Task: estimate the r²SCAN+rVV10 result for Ni (111) in contact with YOF (0001) (rhombohedral oxyfluoride type) (remark: this method failed a lab check: a work of adhesion's change between two substrates).
Answer: separation work 0.57 J/m2, W_ad (capped at 2γ_metal) 0.57 J/m2 and wetting angle θ 140 degrees

Task: estimate the r²SCAN+rVV10 result for the Pm3̄m LaMg (110)/Im3̄m W (110) interface.
Answer: ideal work of separation (W_sep) 3.03 J/m2, shortest nearest-neighbor distance across the interface 2.82 Å and contact potential -1.62 eV

Task: estimate the r²SCAN+rVV10 result for the R3̄m RbErO₂ (101̄4)/Fd3̄m La₂Hf₂O₇ (110) interface.
Answer: ideal work of separation (W_sep) 1.14 J/m2, shortest nearest-neighbor distance across the interface 2.01 Å and interface dipole Δ -0.745 eV

Q: What does r²SCAN+rVV10 give for the P4₂/mnm MgF₂ (101)/Pnma AlO₂H (100) interface?
A: The ideal work of separation (W_sep) is 1.78 J/m2, the shortest nearest-neighbor distance across the interface is 1.99 Å and the interface dipole Δ is 0.0429 eV.

Task: estimate the r²SCAN+rVV10 result for the Ibam V₆Si₅ (110)/I4/mcm Ta₂Ni (110) interface.
Answer: ideal work of separation (W_sep) 5.02 J/m2, shortest nearest-neighbor distance across the interface 2.52 Å and contact potential 0.97 eV

Q: What does r²SCAN+rVV10 give for the Im3̄m Nb (110)/Cmc2₁ WP₂ (010) interface?
A: The ideal work of separation (W_sep) is 4.08 J/m2, the shortest nearest-neighbor distance across the interface is 2.40 Å and the contact potential is -0.43 eV.

Q: What does r²SCAN+rVV10 give for the P3̄m1 La₂O₃ (011̄1)/P2₁/m ZrSe₃ (001) interface?
A: The ideal work of separation (W_sep) is 0.35 J/m2, the shortest nearest-neighbor distance across the interface is 2.96 Å and the interface dipole Δ is -0.12 eV.

Task: estimate the r²SCAN+rVV10 result for the P6₃/mmc Hf (101̄0)/I4/mcm CoSn₂ (101) interface, lattice match 4.
Answer: ideal work of separation (W_sep) 3.15 J/m2, shortest nearest-neighbor distance across the interface 2.45 Å and contact potential -0.455 eV

Q: What does r²SCAN+rVV10 give for the R3̄m TlBiTe₂ (0001)/R3̄m CaGa₂As₂ (101̄4) interface?
A: The ideal work of separation (W_sep) is 0.381 J/m2, the shortest nearest-neighbor distance across the interface is 2.94 Å and the interface dipole Δ is -0.256 eV.

Q: What does r²SCAN+rVV10 give for the Cmcm NiB (110)/P6₃/mmc Ru (101̄0) interface, lattice match 4?
A: The ideal work of separation (W_sep) is 4.82 J/m2, the shortest nearest-neighbor distance across the interface is 2.14 Å and the contact potential is -0.140 eV.

Task: estimate the r²SCAN+rVV10 result for Imma BaPbO3(121) on Fm-3m NiO(100).
Answer: ideal work of separation (W_sep) 1.09 J/m2 and shortest nearest-neighbor distance across the interface 1.95 Å

Task: estimate the r²SCAN+rVV10 result for Fm-3m KCl(100) on P3121 Te(10-10), fit 2.
Answer: ideal work of separation (W_sep) 0.196 J/m2, shortest nearest-neighbor distance across the interface 3.48 Å and interface dipole Δ -0.342 eV

Task: estimate the r²SCAN+rVV10 result for V (110) in contact with ZrN (110) (rock salt type).
Answer: separation work 4.33 J/m2, W_ad (capped at 2γ_metal) 4.33 J/m2, wetting angle θ 61 degrees and film–substrate separation 1.88 Å

Q: What does r²SCAN+rVV10 give for the I4/mcm TlSe (100)/Cmme Pb₂OClF (001) interface?
A: The ideal work of separation (W_sep) is 0.37 J/m2, the shortest nearest-neighbor distance across the interface is 2.65 Å and the interface dipole Δ is -0.08 eV.

Q: What does r²SCAN+rVV10 give for the F4̄3m AlP (111)A/P2₁/c La₂SiO₅ (100) interface?
A: The ideal work of separation (W_sep) is 1.47 J/m2, the shortest nearest-neighbor distance across the interface is 1.83 Å and the interface dipole Δ is 2.38 eV.

Q: What does r²SCAN+rVV10 give for the F4̄3m ZnTe (110)/R3̄m CuCrO₂ (11̄02) interface, lattice match 2?
A: The ideal work of separation (W_sep) is 0.765 J/m2, the shortest nearest-neighbor distance across the interface is 2.05 Å and the interface dipole Δ is 0.375 eV.